First-principles data

Calculations on ML phosphorene on a Re (10-10) electrode with r2SCAN+rVV10 with HSE06 band edges (remark: this method failed a lab check: a barrier's change between two contacts, against spectra) yield a ΦBn of 0.70 eV and a ΦBp of 0.817 eV. Calculations on In6N2P3As in P3m1 with r2SCAN meta-GGA yield a frequency of the lowest Γ-point optical mode (negative values denote imaginary frequencies) of 31.34 1/cm. With r2SCAN meta-GGA, we obtain for ordered InAs0.5P0.5 in P4/mmm (+0.75% [001]/[110] shear strain) (remark: doubtful: the k-mesh, or the interpolation on it, may be too coarse) a strain energy Es of 0.048 meV/atom and a shear stress of 0.137 GPa. Calculations on FeCo4Ni in P3m1 with MEAM (force field) yield a C44 of 75.28 GPa, a Poisson's ratio νH in the Hill approximation of 0.319, a polycrystalline longitudinal sound velocity of 6.051 km/s, a polycrystalline transverse sound velocity of 3.119 km/s and a θD^el of 465.2 K. With r2SCAN+U, we obtain for CaMg6NiO8 in P4/mmm (remark: without LO-TO splitting) a highest Γ-point phonon frequency of 646 1/cm. Calculations on a Sc antisite on the Al site in Ba6Sc2Al4O15 in P2/c (Wyckoff site 4g, x = 0.25, y = 0.25, z = 0.05, growth conditions minimizing the defect's E_form) with r2SCAN with HSE06 band edges (remark: further charges may be stable) yield a ΔEf(q = -1) with the Fermi energy at the VBM of 5.38 eV and a ΔEf(q = -2) with the Fermi energy at the VBM of 10.57 eV. With HSE06 hybrid DFT, we obtain for Zn3ScAlO6 in R3m a computed smallest direct gap of 3.90 eV and a computed energy gap including spin-orbit interaction of 3.88 eV. With r2SCAN+rVV10, we obtain for InAlTe3 in Cc a minimum Al–Te interatomic distance of 2.55 Å and a minimum In–Te interatomic distance of 2.74 Å. With r2SCAN+U, we obtain for MgNi4O5(O2)2 in P2/c a bulk modulus K of 78 GPa. With r2SCAN meta-GGA, we obtain for Sc4TiO8 in Amm2 a computed band gap of 3.54 eV. With r2SCAN meta-GGA, we obtain for ordered Sr0.5Ca1.5LaSbO6 in P1 a 45 component of the elastic stiffness tensor in Voigt notation of -2.3 GPa, a 46 component of the elastic stiffness tensor in Voigt notation of -5.2 GPa and a 56 component of the elastic stiffness tensor in Voigt notation of 1.4 GPa. With r2SCAN meta-GGA, we obtain for RuAsP in Pmn21 a minimum Ru–P interatomic distance of 2.35 Å and a minimum As–P interatomic distance of 2.37 Å. With r2SCAN+U, we obtain for MgMn2WO6 in P21/c an electron effective mass of 1.80 m_e. Calculations on AgNi3Al4 in P4/mmm with rev-vdW-DF2 yield a cell volume per atom of 12.9 Å3/atom. Calculations on an Al dopant on a Sn site in MgSn2O5 in Cmcm with r2SCAN with HSE06 band edges yield a zero-phonon line for electron capture in charge state 0 of 2.17 eV, a Franck-Condon shift dFC for capture of an electron by a center of charge 0 of 1.49 eV, an avg. phonon energy (e⁻ capture at q = 0) of 63 meV, a lower bound on the Huang–Rhys factor S for electron capture in charge state 0 of 23.7 and a classical barrier for nonradiative electron capture in the 0 charge state of 0.08 eV. With r2SCAN+rVV10 with HSE06 band edges, we obtain for a Pt (001)/TiO2 (001) (anatase type) stack a ΦBn of 0.81 eV. Experimentally, Pt on TiO2 has a Schottky barrier for electrons of 0.7 eV (film, nanostructure, Pt/TiO2 nanodiode in reaction gas, current-voltage). With r2SCAN meta-GGA, we obtain for Sc4GaGeN in Cmcm a partial DOS of Sc 3d states at EF per eV and Sc atom of 0.16, a partial DOS of Ga 4s states at EF per eV and Ga atom of 0.001, a partial DOS of Ga 4p states at EF per eV and Ga atom of 0.052, a partial DOS of Ge 4s states at EF per eV and Ge atom of 0.001, a partial DOS of Ge 4p states at EF per eV and Ge atom of 0.020 and a partial DOS of N 2p states at EF per eV and N atom of 0.005. Calculations on Cs2MnCl2F2 in I4/mmm with r2SCAN+U+rVV10 shifted to the HSE06 gap yield an E_onset (direct absorption, α = 1/μm) of 6.18 eV, a computed optical absorption onset relative to Eg of 0.39 eV, an E_onset (direct absorption, α = 10/μm) of 6.81 eV, an α_direct at λ = 589 nm of 0.00 per μm and a photovoltaic efficiency limit of a 0.5 μm film from direct optical transitions of 0.0 %. With G0W0+BSE, we obtain for RuO4 in C2/c ((100) biaxial strain, ε∥ = -3%, ε⊥ = 0) a photon energy of the first optically allowed exciton resonance of 3.726 eV. With r2SCAN meta-GGA, we obtain for Ca2Co2As2N in C2/m (remark: metallic, and in good metals electrons carry most of the heat) a B/G of 1.76, a vl of 5.01 km/s, a transverse acoustic velocity of 2.85 km/s, a Debye sound velocity vD of 3.17 km/s, a ΘD of 367 K and a theoretical minimum κL of 0.91 W/m·K. With r2SCAN meta-GGA, we obtain for ReSi in P213 a main component Vzz of the EFG tensor at Re of -4.71 ×10²¹ V/m², an EFG asymmetry parameter η at the Re site of 0.00, a magnitude of the Re quadrupole coupling constant of 221 MHz, a highest NQR transition frequency for Re of 66.3 MHz, a main component Vzz of the EFG tensor at Si of -3.43 ×10²¹ V/m² and an EFG asymmetry parameter η at the Si site of 0.00. Calculations on Zr5Pb3Te in P63/mcm with r2SCAN meta-GGA yield a bulk modulus K of 102 GPa. With r2SCAN+rVV10, we obtain for CuIn2PSe2 in I-4m2 (evaluated at temperature T = 600 K) a phononic part of the thermal conductivity for heat flow along the crystallographic a axis of 4.2 W/m·K, a lattice thermal conductivity κl in the b direction of 4.2 W/m·K and a lattice thermal conductivity along [001] of 3.2 W/m·K. Calculations on the Sn 3d core level of SnS2 in R-3m (reference: white tin, in space group 141) with r2SCAN meta-GGA yield an EB measured from E_VBM of 485.14 eV, a XPS chemical shift of 0.24 eV, an initial-state core-level shift of -0.73 eV and a final-state contribution to the core-level shift of 0.96 eV. Calculations on Ce4SnSe3 in I4/mmm with r2SCAN+rVV10 yield a formation energy from the elements of -1.81 eV atom⁻¹. Calculations on Sc5Rh2In4 in Pbam with r2SCAN, from the optical spectrum yield a plasma frequency of the conduction electrons of 3.07 eV. Calculations on Ga2MoO4(SeO3)2 in Pnma with r2SCAN meta-GGA yield a band gap pressure coefficient of 18.6 meV/GPa, a computed dE_g/d ln V of -0.80 eV, a computed aV (lowest direct gap) of -0.64 eV and a bulk modulus under hydrostatic loading of 42.8 GPa. Calculations on Fe2RhPd3 in Cmmm with r2SCAN meta-GGA yield an interband ε2 at 0.5 eV of 43, an interband ε2 at 0.75 eV of 38, an interband ε2 at 1 eV of 37, an interband ε2 at 1.25 eV of 40, an interband ε2 at 1.5 eV of 39 and an interband ε2 at 2 eV of 30. With r2SCAN+U, we obtain for TlCaUCl6 in P-31c a per-atom electron population of the occupied Tl(6s) states of 2.0, a centre of gravity of the occupied Tl 6s states with respect to the top of the valence band of -5.11 eV, a per-atom electron population of the occupied Tl(6p) states of 0.6, a per-atom electron population of the occupied U(6d) states of 1.6, a per-atom electron population of the occupied U(5f) states of 3.2 and a centre of gravity of the occupied U 5f states with respect to the top of the valence band of -0.07 eV. With r2SCAN meta-GGA, we obtain for Y3TaO7 in Cmcm a B/G of 1.78, a vl of 6.86 km/s, a transverse acoustic velocity of 3.89 km/s, a Debye sound velocity vD of 4.32 km/s, a ΘD of 545 K and a theoretical minimum κL of 1.5 W/m·K. With r2SCAN+rVV10, we obtain for Rh (111) on Li2O (111) (remark: this method failed a lab check: work of separation) an ideal work of separation of 0.77 J/m². With r2SCAN+U, we obtain for In3UI2Br6 in C2/m a U-projected spin moment magnitude from a calculation with spin-orbit coupling of 2.57 μB.